Simulation summary

Formula & Symmetry & Case & Theory & Remark & Result \\
\hline
Cs2NbBr5Cl & I4mm & - & HSE06 & - & calculated band gap 1.52 eV \\
Mn4Pt15Sn & P4/mmm, tetragonal & - & r2SCAN & - & formation energy per atom -0.48 eV atom⁻¹ \\
Sr2Fe2O5 & Ima2 & - & r²SCAN+U & - & distance to the convex hull 0.0 meV atom⁻¹; crystal density 4.98 g/cm^3 \\
amorphous Ga0.7Y0.3O1.5 on GaN & - & - & r²SCAN with hybrid band edges & a learned potential made the glass; this method failed a lab check: barrier for electrons & conduction band offset (CBO, barrier for electrons) 0.842 eV \\
Ca2GePd2 & Fdd2, orthorhombic & conduction electrons & HSE06 with spin–orbit coupling & - & peak thermoelectric power factor per relaxation time at 300 K 16 ×10¹⁰ W/(m K² s); peak thermoelectric power factor per relaxation time at 600 K 32 ×10¹⁰ W/(m K² s); peak thermoelectric power factor per relaxation time at 900 K 27 ×10¹⁰ W/(m K² s) \\
PdSSe & P2_12_12_1, orthorhombic & - & r²SCAN+rVV10 & - & net magnetic moment μ 0.00 μ_B/atom \\
Fe7Ti2 & Fmmm, orthorhombic & - & EAM (force field) & - & lowest zone-center optical phonon frequency (negative if imaginary) 112.4 1/cm \\
YAlF6 & Fm-3m & - & r2SCAN & - & 4d orbital population per Y atom (occupied states) 0.9; DOS-weighted average of E − E_VBM over occupied Y 4d states -2.09 eV; 3p orbital population per Al atom (occupied states) 0.5; DOS-weighted average of E − E_VBM over occupied Al 3p states -2.96 eV; 2p orbital population per F atom (occupied states) 5.6; DOS-weighted average of E − E_VBM over occupied F 2p states -1.49 eV \\
BeBr4Rb2 & P2_1/m, monoclinic & - & r²SCAN+rVV10 & - & 4p orbital population per Rb atom (occupied states) 6.0; DOS-weighted average of E − E_VBM over occupied Rb 4p states -9.09 eV; 4p orbital population per Br atom (occupied states) 5.5; DOS-weighted average of E − E_VBM over occupied Br 4p states -1.14 eV \\
AlIrSc & Pnma, orthorhombic & - & r2SCAN & - & unscreened Drude plasma frequency ħω_p 3.15 eV; smallest principal value of unscreened ħω_p 2.65 eV; lowest bulk plasmon energy 18.50 eV; αs (opaque sample) 48 %; T_lum (film thickness 10 nm) 22 %; spectral extent of optical hyperbolicity 0.00 eV \\
CoGaNbO6 & Pc, monoclinic & - & r²SCAN+U & - & formation energy per atom -2.04 eV atom⁻¹ \\
NiPtScSn & F-43m, cubic & - & r2SCAN & - & 3d orbital population per Sc atom (occupied states) 1.9; occupied Sc 3d band center relative to the Fermi level -2.88 eV; 3d orbital population per Ni atom (occupied states) 9.0; occupied Ni 3d band center relative to the Fermi level -1.64 eV; 5d orbital population per Pt atom (occupied states) 9.0; occupied Pt 5d band center relative to the Fermi level -4.05 eV \\
SrIrGa3Al & Pmma & - & r2SCAN & - & principal component of the electric field gradient at the strontium site -4.59 ×10²¹ V/m²; electric field gradient asymmetry η at the strontium nucleus 0.75; absolute value of eQV_zz/h at the strontium nucleus 33.9 MHz; max. NQR freq. (Sr) 5.38 MHz; principal component of the electric field gradient at the aluminum site -7.39 ×10²¹ V/m²; electric field gradient asymmetry η at the aluminum nucleus 0.15 \\
Freon 12 & Fdd2, orthorhombic & under an applied pressure of 3 GPa & HSE06+D3 & - & V/N 16.6 A^3/atom \\
Cd3HgS3Te & P3m1, trigonal & - & Stillinger-Weber (force field) & - & Voigt–Reuss–Hill shear modulus 29.01 GPa; Young's modulus E in the Hill approximation 74.48 GPa; elastic modulus C11 96.82 GPa; elastic modulus C12 38.95 GPa; elastic modulus C13 35.43 GPa; elastic modulus C33 103.7 GPa \\
amorphous (ZnO)0.731(In2O3)0.198(WO3)0.072 & - & - & r²SCAN+rVV10 & a learned potential made the glass & mass per unit volume 6.244 g/cm^3; Young's modulus E 95.079 GPa; mean coordination of the cations 4.727; average bond length 2.044 Å; formation energy -1.700 eV atom⁻¹ \\
lanthanum copper oxysulfide & P4/nmm, tetragonal & - & r2SCAN & - & rms displacement of S along c at 298 K 0.097 Å; root mean square atomic displacement (S, ⊥ c, 298 K) 0.096 Å \\
CdHgSnSiP4 & Ama2 & - & PET-MAD-S 1.6 (machine-learned potential) & - & formation energy per atom -0.11 eV atom⁻¹ \\
Ra3Cr2H12 & P-3m1 & - & r²SCAN shifted to the HSE06 gap & - & n∞ 1.88; clamped-ion dielectric permittivity ε(∞) 3.53; optical constant n at 589 nm 1.92; long-wavelength refractive-index anisotropy 0.013; birefringence Δn at 589 nm 0.014; Abbe's number 27 \\
Mo5TiV6 & Cmmm, orthorhombic & - & r2SCAN & - & bulk resistivity times mean free path along the axis where the product is largest 10.2 ×10⁻¹⁶ Ω m²; current spin polarisation P 7 % \\
F8IrRb3 & P6_3mc, hexagonal & - & r2SCAN & - & dNN(Ir–F) 1.93 Å; dNN(Rb–F) 2.80 Å \\
FeIr2MnTa2Zn2 & P-4m2, tetragonal & 193Ir Mössbauer spectrum & r2SCAN & - & site-averaged isomer shift δIS (rel. to Ir metal) 1.04 mm/s \\
Cu2FO2 & I4/mmm, tetragonal & - & r2SCAN & - & absorptive part of the interband relative permittivity at 3 eV 3.0; absorptive part of the interband relative permittivity at 5 eV 0.47 \\
Ta3Rh5 & Cmmm & -0.8% biaxial strain in the (001) plane & HSE06 & - & lowest zone-center optical phonon frequency (negative if imaginary) 102.3 1/cm \\